Calculated properties

r²SCAN+rVV10 shifted to the HSE06 gap predicts that triclinic C$_{10}$H$_8$N$_2$S (P-1) has a direct absorption edge (α = 1 μm⁻¹) of 4.19 eV, a theoretical onset energy in excess of the band gap E$_g$ of 0.17 eV, a direct absorption edge (α = 10 μm⁻¹) of 4.20 eV, a direct-transition absorption coefficient α(589 nm) of 0.00 per μm and an ideal solar cell efficiency for a 0.5 μm thick absorber with direct absorption only of 0.0 %.
r²SCAN+U shifted to the HSE06 gap gives triclinic F8 Mo1 Sn2 Tl1 (P-1) a direct absorption edge (α = 1 μm⁻¹) of 3.11 eV, a theoretical onset energy in excess of the band gap E$_g$ of 0.42 eV, a direct absorption edge (α = 10 μm⁻¹) of 3.77 eV, a direct-transition absorption coefficient α(589 nm) of 0.00 per μm and an ideal solar cell efficiency for a 0.5 μm thick absorber with direct absorption only of 3.0 %.
r²SCAN+U shifted to the HSE06 gap predicts that monoclinic C1 Mn1 Na2 O7 Si1 (P2$_1$/m) has a direct absorption edge (α = 1 μm⁻¹) of 3.44 eV, a theoretical onset energy in excess of the band gap E$_g$ of 0.02 eV, a direct absorption edge (α = 10 μm⁻¹) of 3.78 eV, a direct-transition absorption coefficient α(589 nm) of 0.00 per μm and an ideal solar cell efficiency for a 0.5 μm thick absorber with direct absorption only of 1.3 %.
r²SCAN+rVV10 shifted to the HSE06 gap predicts that monoclinic C$_{10}$H$_8$Br$_4$CdN$_2$ (P2$_1$/c) has a direct absorption edge (α = 1 μm⁻¹) of 4.67 eV, a theoretical onset energy in excess of the band gap E$_g$ of 0.40 eV, a direct absorption edge (α = 10 μm⁻¹) of 4.86 eV, a direct-transition absorption coefficient α(589 nm) of 0.00 per μm and an ideal solar cell efficiency for a 0.5 μm thick absorber with direct absorption only of 0.0 %.
r²SCAN+U shifted to the HSE06 gap gives Fe2P2O7 (C2/m) a direct absorption edge (α = 1 μm⁻¹) of 4.18 eV, a theoretical onset energy in excess of the band gap E$_g$ of 0.16 eV, a direct absorption edge (α = 10 μm⁻¹) of 6.62 eV, a direct-transition absorption coefficient α(589 nm) of 0.00 per μm and an ideal solar cell efficiency for a 0.5 μm thick absorber with direct absorption only of 0.0 %.
r²SCAN+rVV10 shifted to the HSE06 gap predicts that monoclinic Al(OH)$_2$At·2H$_2$O (C2/c) has a direct absorption edge (α = 1 μm⁻¹) of 4.64 eV, a theoretical onset energy in excess of the band gap E$_g$ of 0.07 eV, a direct absorption edge (α = 10 μm⁻¹) of 5.33 eV, a direct-transition absorption coefficient α(589 nm) of 0.00 per μm and an ideal solar cell efficiency for a 0.5 μm thick absorber with direct absorption only of 0.0 %.
r²SCAN+rVV10 shifted to the HSE06 gap predicts that ZnMnAl4Se8 (P-4) has a direct absorption edge (α = 1 μm⁻¹) of 3.41 eV, a theoretical onset energy in excess of the band gap E$_g$ of 0.09 eV, a direct absorption edge (α = 10 μm⁻¹) of 4.15 eV, a direct-transition absorption coefficient α(589 nm) of 0.00 per μm and an ideal solar cell efficiency for a 0.5 μm thick absorber with direct absorption only of 1.6 %.
r²SCAN shifted to the HSE06 gap predicts that rhombohedral AgTaO$_3$ (R3c) has a direct absorption edge (α = 1 μm⁻¹) of 3.55 eV, a theoretical onset energy in excess of the band gap E$_g$ of 0.11 eV, a direct absorption edge (α = 10 μm⁻¹) of 4.03 eV, a direct-transition absorption coefficient α(589 nm) of 0.00 per μm and an ideal solar cell efficiency for a 0.5 μm thick absorber with direct absorption only of 1.0 %.
r²SCAN shifted to the HSE06 gap gives Li2CrO4 (R-3) a direct absorption edge (α = 1 μm⁻¹) of 4.44 eV, a theoretical onset energy in excess of the band gap E$_g$ of 0.04 eV, a direct absorption edge (α = 10 μm⁻¹) of 4.50 eV, a direct-transition absorption coefficient α(589 nm) of 0.00 per μm and an ideal solar cell efficiency for a 0.5 μm thick absorber with direct absorption only of 0.0 %.
r²SCAN shifted to the HSE06 gap gives orthorhombic Cl5 La3 O4 Ti1 (Pnma) a direct absorption edge (α = 1 μm⁻¹) of 5.27 eV, a theoretical onset energy in excess of the band gap E$_g$ of 0.14 eV, a direct absorption edge (α = 10 μm⁻¹) of 5.40 eV, a direct-transition absorption coefficient α(589 nm) of 0.00 per μm and an ideal solar cell efficiency for a 0.5 μm thick absorber with direct absorption only of 0.0 %.
r²SCAN+rVV10 shifted to the HSE06 gap predicts that LiGeBr3 (R3c) has a direct absorption edge (α = 1 μm⁻¹) of 3.56 eV, a theoretical onset energy in excess of the band gap E$_g$ of 0.06 eV, a direct absorption edge (α = 10 μm⁻¹) of 3.99 eV, a direct-transition absorption coefficient α(589 nm) of 0.00 per μm and an ideal solar cell efficiency for a 0.5 μm thick absorber with direct absorption only of 1.0 %.
r²SCAN+rVV10 shifted to the HSE06 gap gives monoclinic C$_{14}$H$_6$CaCuN$_2$O$_8$ (P2$_1$/c) a direct absorption edge (α = 1 μm⁻¹) of 3.98 eV, a theoretical onset energy in excess of the band gap E$_g$ of 0.27 eV, a direct absorption edge (α = 10 μm⁻¹) of 4.91 eV, a direct-transition absorption coefficient α(589 nm) of 0.00 per μm and an ideal solar cell efficiency for a 0.5 μm thick absorber with direct absorption only of 0.1 %.